Computed values

C13H13ClN4O [P-1]
functional: r2SCAN+rVV10
occupation n_2p per N atom: 3.6
VBM-referenced center of mass of the occupied N 2p partial DOS: -4.57 eV
occupation n_3p per Cl atom: 5.0
VBM-referenced center of mass of the occupied Cl 3p partial DOS: -3.66 eV

calcium zinc nitride Ca2ZnN2 [I4/mmm], thulium at the calcium position (Tm_Ca), growth conditions most conducive to defect formation
functional: r2SCAN with HSE06 band edges
remark: further charges may be stable
defect formation energy of the +1 charge state for E_F at the valence band edge: -0.47 eV
defect formation energy of the 0 charge state for E_F at the valence band edge: 1.00 eV

ZnVAs2O7 [P21/c]
functional: r2SCAN+U
magnitude of C_Q(V): 4.31 MHz
highest ν_NQR(V): 0.864 MHz

ZrV4W [F-43m], on the lattice of TiV4W
functional: optB88-vdW
density of states N(E) averaged over approximately E_F ± 0.2 eV: 1.353 states/eV per atom